{"formula": "amorphous Al40O60", "case": "silver interstitial, mean value for the sites sampled", "xc": "HSE06", "remark": "this method failed its lab check; a learned potential made the glass", "transition level above valence band (+2/+1) [eV]": 0.43, "transition level below conduction band (+2/+1) [eV]": 5.03, "transition level above valence band (+1/0) [eV]": 4.42, "transition level below conduction band (+1/0) [eV]": 1.05, "transition level above valence band (0/-1) [eV]": 4.14, "transition level below conduction band (0/-1) [eV]": 1.33}
{"formula": "Ti3O3N2", "sg": "Cmc21", "xc": "r²SCAN", "bulk over shear modulus": 2.23, "longitudinal sound speed [km/s]": 8.96, "transverse sound speed [km/s]": 4.75, "mean sound speed [km/s]": 5.30, "Debye temperature [K]": 700, "minimum lattice thermal conductivity [W/(m K)]": 2.0}